Simulation summary

Formula & Symmetry & Functional & E_form [eV atom⁻¹] \\
\hline
Li5Cr3O8 & #22 & r2SCAN & -2.3 \\
Cs2NaBiCl6 & Fm-3m & PBEsol & -1.7 \\
HgZrNSb & #156 & PBE & 0.2 \\
zincblende BeTe & - & r2SCAN & -0.5 \\
Mo3Ni & Pm-3m & PET-OMat-S (machine-learned potential) & 0.1 \\
NbMoN2 & #44 & PET-MAD-S 1.6 (machine-learned potential) & -0.9 \\
ThOsZn & #74 & r2SCAN+rVV10 & -0.2 \\
CaZn3S4 & #215 & r2SCANh & -1.2 \\
K2PdBr2Cl2 & #5 & r2SCAN+rVV10 & -1.5 \\
AgSbF6 & R-3 & r2SCAN & -2.2 \\
BaCd2Pb2 & I4/mmm & r2SCAN & -0.4 \\
K2Sn2O3 & I213 & r2SCAN+rVV10 & -1.6 \\
Ti2B2C & #187 & r2SCAN & -0.8 \\
MnCo2CuC & P4/mmm & r2SCAN & 0.1 \\
ZrCu4Zn & #216 & r2SCAN & -0.2 \\
WTe2O7 & Pmn21 & r2SCAN+D4 & -1.5 \\
CoIr2 & #15 & SevenNet-0 (machine-learned potential) & 0.0 \\
CaC & #63 & r2SCAN & 0.2 \\
Nb2SiAs & #194 & PBE & -0.5 \\
In13N3 & P3m1 & r2SCAN+rVV10 & 0.0 \\
Li4CoRuO6 & #5 & r2SCAN & -1.8 \\
Ti2Mo5S13 & #146 & LDA & -1.1 \\
HfGeTe2Se & C2/m & r2SCAN+rVV10 & -0.8 \\
Na4MgCr3O12 & #82 & r2SCAN & -2.1 \\